| Formula | Space group | Method | Remark | Result |
|---|---|---|---|---|
| orthorhombic Mg4YMn | Cmcm, no. 63 | PBE | another spin order may be lower | total magnetic moment 3.26 μB/formula unit |
| cubic Ta3Cr3N | Fd-3m, no. 227 | r2SCAN | - | magnetic moment per formula unit 0.75 μB |
| monoclinic AgCuSe | C2/m, no. 12 | r2SCAN | - | net moment 0.00 μB/formula unit |
| rhombohedral CrGaB2O6 | R-3, no. 148 | PBEsol | - | net moment per formula unit 3.0 μB |
| tetragonal Ti3Co2Cu | P4/mmm, no. 123 | SOGGA | - | total spin moment 0.00 μB per formula unit |
| tetragonal FeNiO2 | P4/mmm, no. 123 | PBE | another spin order may be lower | magnetic moment per formula unit 6.00 μB |
| orthorhombic MnFePtNi | Pmmm, no. 47 | LDA | - | magnetic moment 0.00 μB per formula unit |
| tetragonal Fe3CoPdNi | P4mm, no. 99 | PBEsol+SOC | another spin order may be lower | total magnetic moment 11.04 μB per formula unit |
| LiYMo2O8 | P-1 | r2SCAN | - | total magnetic moment per formula unit 0.00 μB |
| orthorhombic TlAlTiO4 | Imm2, no. 44 | r2SCAN | - | total magnetic moment per formula unit 0.00 μB |
| orthorhombic TaMoGeB2 | Pmmn, no. 59 | r2SCAN | - | magnetic moment 0.00 μB per formula unit |
| tetragonal AgCuHgSiTe4 | I-4, no. 82 | r2SCAN | - | total magnetic moment 0.00 μB per formula unit |
| monoclinic Al2VO5 | C2/c, no. 15 | r²SCANh | - | net magnetic moment 0.00 μB per formula unit |
| rhombohedral Au4HgTl2 | R-3m, no. 166 | r2SCAN | - | magnetic moment 0.00 μB/formula unit |
| Hf3AsS3 | P63/m | r2SCAN | - | magnetic moment 0.00 μB/formula unit |
| MnNiSe2S2 | Cm | rev-vdW-DF2 | another spin order may be lower | magnetic moment 2.39 μB per formula unit |
| monoclinic GaSnI4 | C2/m, no. 12 | r2SCAN | - | total magnetic moment per formula unit 0.00 μ_B |
| triclinic Mn2(SO4)3 | P-1, no. 2 | r²SCAN+U | - | magnetic moment 0.00 μB per formula unit |
| orthorhombic ScHf2B5C | Amm2, no. 38 | r2SCAN | - | total magnetic moment per formula unit 0.00 μB |
| Zn2CrSe4 | P-42m | HSE06 | another spin order may be lower | total magnetic moment 2.00 μB per formula unit |
| orthorhombic KNbB2O6 | Pmn2_1, no. 31 | r2SCAN | - | net moment 0.00 μB/formula unit |
| MgSb2Se4 | Fd-3m | r²SCAN+rVV10 | - | total spin moment 0.00 μB per formula unit |
| tetragonal RhTaO4 | I4_1md, no. 109 | r2SCAN | - | magnetic moment per formula unit 0.00 μB |
| Cu2NiSiS3Te | Cm | PBEsol+SOC | another spin order may be lower | magnetic moment 1.41 μB/formula unit |
| trigonal ZrNbS4 | P-3m1, no. 164 | r²SCAN+rVV10 | the magnetic order is undecided | total magnetic moment 0.59 μB per formula unit |
| monoclinic RbSH | P2_1/m, no. 11 | r2SCAN | - | magnetic moment 0.00 μB/formula unit |
| PbBi22TcAs8Se24 | P1 | r²SCAN+rVV10 | - | net magnetic moment 0.00 μB per formula unit |
| rhombohedral Ba4PdO6 | R-3c, no. 167 | r2SCAN | - | total magnetic moment 0.00 μB per formula unit |
| C5H2N2Cl6 | C2 | r²SCAN+D4 | - | total magnetic moment 0.00 μB per formula unit |
| orthorhombic Mg2CuO3 | Immm, no. 71 | RPBE+D3 | other calculations of this phase find no net moment | magnetic moment per formula unit 0.99 μB |
| orthorhombic Sc2Ti3Mn3P4 | Pmm2, no. 25 | PBEsol | another spin order may be lower | total magnetic moment per formula unit 4.82 μ_B |
| orthorhombic PtMn2 | Immm, no. 71 | LDA | not the ground state | net moment 0.00 μB/formula unit |